Calculated properties

Ca1 Cr1 F6 (R-3, #148)
functional: r2SCAN+U
conventional cell volume (hexagonal axes): 343.0 Å³
number of formula units Z: 3